Simulation summary

Calculations on NiAs-type PdTe with GGA-PBEsol yield a unit cell volume of 84.09 Å³ and a number of formula units Z of 2. Calculations on Rb2KHg3Sb2 in R-3m with r²SCAN yield a unit cell volume (hexagonal axes) of 845.5 Å³ and a number of atoms in the cell of 24.